Within r²SCAN, Nb5Mn4Fe (P4/mmm) (remark: metallic, and in good metals electrons carry most of the heat) is found to have a B/G ratio of 2.34, a longitudinal acoustic velocity of 6.32 km/s, a transverse acoustic velocity of 3.29 km/s, a Debye-averaged speed of sound of 3.69 km/s, a θD of 452 K and a minimum lattice thermal conductivity of 1.2 W/(m·K).
Within r²SCAN, Nb2NiS4 (Pnnm) (remark: metallic, and in good metals electrons carry most of the heat) is found to have a B/G ratio of 1.51, a longitudinal acoustic velocity of 6.11 km/s, a transverse acoustic velocity of 3.62 km/s, a Debye-averaged speed of sound of 4.01 km/s, a θD of 468 K and a minimum lattice thermal conductivity of 1.1 W/(m·K).
Y2IrAl3 (P63/mmc) was studied in r²SCAN (remark: metallic, and in good metals electrons carry most of the heat), where its B/G ratio equals 1.44, its longitudinal acoustic velocity equals 5.73 km/s, its transverse acoustic velocity equals 3.45 km/s, its Debye-averaged speed of sound equals 3.81 km/s, its θD equals 425 K and its minimum lattice thermal conductivity equals 0.98 W/(m·K).
Zr5GaSn2 (I4/mcm) was studied in r²SCAN (remark: metallic, and in good metals electrons carry most of the heat), where its B/G ratio equals 1.99, its longitudinal acoustic velocity equals 5.09 km/s, its transverse acoustic velocity equals 2.79 km/s, its Debye-averaged speed of sound equals 3.11 km/s, its θD equals 333 K and its minimum lattice thermal conductivity equals 0.77 W/(m·K).
ordered Mg0.5Zn0.5S (P3m1) was studied in r²SCAN, where its B/G ratio equals 2.62, its longitudinal acoustic velocity equals 5.81 km/s, its transverse acoustic velocity equals 2.92 km/s, its Debye-averaged speed of sound equals 3.28 km/s, its θD equals 353 K and its minimum lattice thermal conductivity equals 0.85 W/(m·K).
Within r²SCAN, La3GaSn6 (Cmmm) (remark: metallic, and in good metals electrons carry most of the heat) is found to have a B/G ratio of 1.95, a longitudinal acoustic velocity of 3.64 km/s, a transverse acoustic velocity of 2.01 km/s, a Debye-averaged speed of sound of 2.24 km/s, a θD of 219 K and a minimum lattice thermal conductivity of 0.46 W/(m·K).
Sr4V4O11 (Pm) was studied in r2SCAN+U, where its B/G ratio equals 1.81, its longitudinal acoustic velocity equals 6.96 km/s, its transverse acoustic velocity equals 3.93 km/s, its Debye-averaged speed of sound equals 4.37 km/s, its θD equals 561 K and its minimum lattice thermal conductivity equals 1.5 W/(m·K).
Within r²SCAN, Sc3CuAg2 (P4/mmm) (remark: metallic, and in good metals electrons carry most of the heat) is found to have a B/G ratio of 2.41, a longitudinal acoustic velocity of 4.83 km/s, a transverse acoustic velocity of 2.50 km/s, a Debye-averaged speed of sound of 2.80 km/s, a θD of 312 K and a minimum lattice thermal conductivity of 0.77 W/(m·K).
C3H7FeN2O2S (P-1) was studied in r2SCAN+rVV10, where its B/G ratio equals 2.56, its longitudinal acoustic velocity equals 3.00 km/s, its transverse acoustic velocity equals 1.52 km/s, its Debye-averaged speed of sound equals 1.70 km/s, its θD equals 231 K and its minimum lattice thermal conductivity equals 0.70 W/(m·K).
Within r2SCAN+rVV10, In2TeSe4 (I4/m) is found to have a B/G ratio of 1.40, a longitudinal acoustic velocity of 2.96 km/s, a transverse acoustic velocity of 1.79 km/s, a Debye-averaged speed of sound of 1.98 km/s, a θD of 193 K and a minimum lattice thermal conductivity of 0.39 W/(m·K).
Within r²SCAN, La2Ni2Ge (C2/c) (remark: metallic, and in good metals electrons carry most of the heat) is found to have a B/G ratio of 2.91, a longitudinal acoustic velocity of 3.97 km/s, a transverse acoustic velocity of 1.93 km/s, a Debye-averaged speed of sound of 2.17 km/s, a θD of 237 K and a minimum lattice thermal conductivity of 0.59 W/(m·K).
Within r²SCAN, ScNiBN (P4/nmm) (remark: metallic, and in good metals electrons carry most of the heat) is found to have a B/G ratio of 1.84, a longitudinal acoustic velocity of 8.30 km/s, a transverse acoustic velocity of 4.66 km/s, a Debye-averaged speed of sound of 5.19 km/s, a θD of 716 K and a minimum lattice thermal conductivity of 2.1 W/(m·K).
Mg2HgSe3 (Cc) was studied in r2SCAN+rVV10, where its B/G ratio equals 3.30, its longitudinal acoustic velocity equals 3.79 km/s, its transverse acoustic velocity equals 1.76 km/s, its Debye-averaged speed of sound equals 1.98 km/s, its θD equals 197 K and its minimum lattice thermal conductivity equals 0.45 W/(m·K).
YRh4Sn3 (R-3m) was studied in r²SCAN (remark: metallic, and in good metals electrons carry most of the heat), where its B/G ratio equals 3.19, its longitudinal acoustic velocity equals 4.24 km/s, its transverse acoustic velocity equals 1.99 km/s, its Debye-averaged speed of sound equals 2.24 km/s, its θD equals 255 K and its minimum lattice thermal conductivity equals 0.67 W/(m·K).
Within r²SCAN, VWNi6 (Pmm2) (remark: metallic, and in good metals electrons carry most of the heat) is found to have a B/G ratio of 2.57, a longitudinal acoustic velocity of 5.97 km/s, a transverse acoustic velocity of 3.02 km/s, a Debye-averaged speed of sound of 3.39 km/s, a θD of 450 K and a minimum lattice thermal conductivity of 1.3 W/(m·K).
Within r²SCAN, MgCo4Si6 (I-42m) (remark: metallic, and in good metals electrons carry most of the heat) is found to have a B/G ratio of 1.79, a longitudinal acoustic velocity of 7.68 km/s, a transverse acoustic velocity of 4.35 km/s, a Debye-averaged speed of sound of 4.84 km/s, a θD of 611 K and a minimum lattice thermal conductivity of 1.6 W/(m·K).